Computed values

According to r2SCAN+U, Sr2NiPdO5 [Cmc21] has a bulk modulus B0 of 85 GPa. According to DFT-HSE06, La6MnZnN2 [I4/mmm] (remark: doubtful) has a bulk modulus B0 of 49 GPa. At the r2SCAN+rVV10 level, Ag2GeTeS2 [Cmc21] shows a bulk modulus B0 of 55 GPa. According to r2SCAN+rVV10, BiAgSe2 [#43] has a bulk modulus B0 of 47 GPa. At the DFT-r2SCAN level, alpha-Ta2C shows a bulk modulus B0 of 273 GPa. According to DFT-r2SCAN, Li3BP2O8 [#2] has a bulk modulus B0 of 71 GPa. At the DFT-r2SCAN level, Pd2La2GeSb [#187] shows a bulk modulus B0 of 87 GPa. At the MACE-MPA-0 (machine-learned potential) level, Ga2Ti6N [#225] (remark: doubtful: the cell is unstable against strain in DFT) shows a bulk modulus B0 of 137 GPa. At the DFT-r2SCAN level, Sr2Ca3Pt2 [C2/m] shows a bulk modulus B0 of 30 GPa. At the DFT-r2SCAN level, Os7Ti5Sb3 [#160] shows a bulk modulus B0 of 229 GPa. According to DFT-r2SCAN, CuY2Ge2O8 [#8] has a bulk modulus B0 of 106 GPa. At the r2SCAN+rVV10 level, SrInBF6 [#1] shows a bulk modulus B0 of 17 GPa. At the DFT-r2SCAN level, SnMgBi2O6 [#14] shows a bulk modulus B0 of 146 GPa. According to DFT-r2SCAN, ScAuBa2O4 [#123] has a bulk modulus B0 of 97 GPa. At the DFT-r2SCAN level, Ca2Cu3Ga4Al [P-4m2] shows a bulk modulus B0 of 78 GPa. According to DFT-r2SCAN, Rb2SeCl4 [#123] has a bulk modulus B0 of 12 GPa.